Calculations on Ba4Sr2ZrO8 (space group No. 139) with r2SCAN+D3(BJ) yield a highest zone-centre vibration of the computed cell of 558.2 cm⁻¹ and an energy of mixing from Sr6ZrO8 and Ba6ZrO8 in the Fm-3m structure of 33.41 meV/atom.